compound & symmetry & theory & unit cell volume [Å³] & number of formula units Z & volume per atom [Å³] \\
\hline
B$_{2}$NiTa & Pnma & r2SCAN & 151.8 & 4 & 9.490 \\